Computed values

tetragonal B<sub>2</sub>PtTcTi<sub>4</sub> (I4/mcm, #140) | DFT-r2SCAN | total magnetic moment per formula unit: 0.00 μB
tetragonal CoMn<sub>2</sub> (I4<sub>1</sub>/amd, #141) | DFT-r2SCAN (remark: not the ground state; doubtful: it relaxed to a cell whose proportions differ from the given one's by over 8%) | total magnetic moment per formula unit: 9.49 μB
cubic FeLuTe<sub>3</sub> (Pm-3m, #221) | AM05 (remark: doubtful; another spin order may be lower) | total magnetic moment per formula unit: 2.88 μB
GaRh2O6 (P42/mnm) | DFT-r2SCAN | total magnetic moment per formula unit: 0.00 μB
trigonal H<sub>6</sub>Na<sub>2</sub>O<sub>6</sub>Zr (P-3, #147) | r2SCAN+rVV10 | total magnetic moment per formula unit: 0.00 μB
MoCoP (Pnma) | DFT-r2SCAN | total magnetic moment per formula unit: 0.14 μB
tetragonal CuGaNi<sub>2</sub>Zn<sub>2</sub> (P4/mmm, #123) | DFT-r2SCAN | total magnetic moment per formula unit: 0.00 μB
tetragonal In<sub>8</sub>Mg (I4/mmm, #139) | r2SCAN+rVV10 | total magnetic moment per formula unit: 0.00 μB
orthorhombic BaCdMnO<sub>4</sub> (Fmm2, #42) | DFT-r2SCAN | total magnetic moment per formula unit: 0.00 μB
tetragonal Co<sub>5</sub>Mn<sub>4</sub>Pd (P4/mmm, #123) | DFT-PBEsol (remark: another spin order may be lower) | total magnetic moment per formula unit: 16.65 μB
monoclinic GeO<sub>4</sub>Rb<sub>2</sub>Tl<sub>2</sub> (P2<sub>1</sub>/c, #14) | r2SCAN+rVV10 | total magnetic moment per formula unit: 0.00 μB
Ta3SiN4 (Pm-3m) | DFT-r2SCAN | total magnetic moment per formula unit: 0.00 μB
tetragonal NiPd<sub>2</sub>Ti (P4/mmm, #123) | DFT-r2SCAN | total magnetic moment per formula unit: 0.00 μB
orthorhombic LaRhTl<sub>2</sub> (Cmcm, #63) | DFT-r2SCAN | total magnetic moment per formula unit: 0.00 μB
scheelite LuO<sub>4</sub>V | DFT-r2SCAN | total magnetic moment per formula unit: 0.00 μB
monoclinic CsSe<sub>3</sub>Te (P2<sub>1</sub>/c, #14) | r2SCAN+rVV10 | total magnetic moment per formula unit: 0.00 μB